{"formula": "Mg₈AuGa₂", "sg": "C2/m, monoclinic", "xc": "r2SCAN", "atomic volume [Å^3/atom]": 20}
{"formula": "KAl(NH2)4", "sg": "C2221", "xc": "HSE06", "calculated VBM–CBM gap [eV]": 4.4}
{"formula": "Mg6Ir", "sg": "Cmcm", "xc": "r2SCAN", "DOS(EF) (with SOC) [per eV per atom]": 0.45, "SOC-corrected cohesive energy [eV/atom]": 2.56}
{"formula": "Tm₅V₂O₁₂", "sg": "C2/m, monoclinic", "xc": "r2SCAN+U shifted to the HSE06 gap", "photon energy hν at the 10 per micron onset of direct absorption [eV]": 1.97, "photovoltaic efficiency limit of a 0.5 μm film from direct optical transitions [%]": 10.9}
{"formula": "Pt₂IrCu₃", "sg": "P4/mmm, tetragonal", "xc": "PBEsol", "lowest zone-centre optic mode frequency (negative when imaginary) [cm-1]": 63.27, "phonon-limited in-plane resistivity ρab at room temperature [μΩ-cm]": 13.05, "phonon-limited resistivity along the c axis at room temperature [μΩ-cm]": 20.12, "electron-phonon coupling parameter": 0.420, "electron MFP at room temperature [nm]": 5.220}
{"formula": "half-Heusler TiPtGe", "sg": "F-43m", "case": "Ge vacancy, in the growth that favours it most", "xc": "r2SCAN with HSE06 band edges", "remark": "further charges may be stable", "formation energy at the VBM for charge state +1 [eV]": 2.80, "formation energy at the VBM for charge state 0 [eV]": 3.35, "formation energy at the VBM for charge state -1 [eV]": 3.95, "formation energy at the VBM for charge state -2 [eV]": 4.88, "formation energy at the VBM for charge state -3 [eV]": 5.94, "formation energy at the VBM for charge state -4 [eV]": 7.11}
{"formula": "ZrCoGe₃", "sg": "Pbcm, orthorhombic", "xc": "r2SCAN", "bulk resistivity times mean free path along the axis where the product is largest [×10⁻¹⁶ Ω m²]": 42.4}
{"formula": "monoclinic stannous fluoride", "xc": "r2SCAN", "elastic constant C46 [GPa]": 6.0}
{"formula": "double perovskite La₂ZnRhO₆", "xc": "r2SCAN", "E_f [eV/atom]": -2.5}
{"formula": "RbHoO₂", "sg": "R3̄m, rhombohedral", "case": "at 300 K", "xc": "r2SCAN", "frequency ω at which the normalized cumulative κL of 100 nm grains reaches 50% [cm-1]": 94, "frequency ω at which the normalized cumulative κL of 100 nm grains reaches 90% [cm-1]": 174}
{"formula": "YCo4Au3O12", "sg": "Im-3", "xc": "r2SCAN+U", "Vzz at the Y nucleus [×10²¹ V/m²]": 0.00, "Vzz at the Co nucleus [×10²¹ V/m²]": -1.37, "EFG asymmetry (Co)": 0.00, "absolute value of eQV_zz/h at the cobalt nucleus [MHz]": 13.9, "highest Co NQR frequency [MHz]": 2.97, "Vzz at the O nucleus [×10²¹ V/m²]": -13.3}
{"formula": "Pt₅AgZn₆", "sg": "Cmmm, orthorhombic", "xc": "r2SCAN", "reflectance at 450 nm [%]": 47, "reflectance at 550 nm [%]": 56, "reflectance at 633 nm [%]": 62, "reflectance at 650 nm [%]": 63}
{"formula": "RbInCr₂O₈", "sg": "C2/m, monoclinic", "xc": "r2SCAN", "energy above the hull (EAH) [meV per atom]": 0.0, "E_coh per atom [eV/atom]": 4.68, "calculated density [g/cm^3]": 3.53}
{"formula": "CuAl", "sg": "Cmcm", "xc": "r2SCAN", "unscreened plasma frequency [eV]": 8.2, "r.m.s. band velocity at the Fermi level [×10⁶ m/s]": 1.20, "Fermi-level density of states g(EF) summed over spin [per eV per atom]": 0.24, "total e–ph coupling constant": 0.31, "transport e-ph coupling strength (λtr)": 0.32, "λtr-weighted median phonon energy [meV]": 14}
{"formula": "CaCoAlSi2", "sg": "I-4m2", "xc": "LAK", "D(E) averaged from about 0.2 eV below to about 0.2 eV above EF [states/eV per atom]": 0.532}
{"formula": "MnVWO₆", "sg": "P1̄, triclinic", "xc": "r2SCAN+U", "elastic constant C24 [GPa]": 7.5, "elastic constant C25 [GPa]": -0.9, "elastic constant C26 [GPa]": -1.3, "elastic constant C34 [GPa]": 4.0, "elastic constant C35 [GPa]": -1.0, "elastic constant C36 [GPa]": -1.6}